DFT-r2SCAN predicts that Ag2W2O7 in P-1 has a formation energy of -1.73 eV per atom.
r2SCAN+rVV10 predicts that thallium barium bismuth sulfide (TlBa2BiS4) in Cmmm has a formation energy of -1.47 eV per atom.
DFT-r2SCAN gives D022 TaGa3 a formation energy of -0.20 eV per atom.
DFT-r2SCAN predicts that sodium scandium selenide (NaScSe2) in Cmmm has a formation energy of -1.81 eV per atom.
DFT-r2SCAN gives potassium copper phosphide (KCu4P2) in Cmmm a formation energy of -0.23 eV per atom.
DFT-r2SCAN predicts that manganese iron boride (MnFe2B4) in Immm has a formation energy of -0.27 eV per atom.
r2SCAN+rVV10 gives zinc gallium zirconium nitride (ZnGa2ZrN4) in R3m a formation energy of -0.93 eV per atom.
vdW-DF3-opt2 gives CdHSI in Pmn21 a formation energy of -0.42 eV per atom.
r2SCAN+rVV10 predicts that CaI3(SCN) in P-1 has a formation energy of -0.63 eV per atom.
r2SCAN+rVV10 predicts that Li2WO4·H2O in P21 has a formation energy of -2.01 eV per atom.
DFT (LDA) predicts that Nb2CN in P4/nmm (remark: doubtful: it includes the strain energy of another functional's geometry) has a formation energy of -1.04 eV per atom.
r2SCAN+rVV10 gives TaNbSe4S2 in Pm a formation energy of -0.82 eV per atom.
DFT-r2SCAN predicts that Mg4ZnO5 in I4/mmm has a formation energy of -2.69 eV per atom.
r2SCAN+U predicts that huntite-type lanthanum ferroborate has a formation energy of -2.50 eV per atom.
rev-vdW-DF2 gives titanium molybdenum tungsten selenide (Ti2MoWSe8) in P-6m2 (2/2 superlattice) a formation energy of -0.81 eV per atom.
r2SCAN+rVV10 predicts that Sr2SiSe4 in P2_1 has a formation energy of -1.62 eV per atom.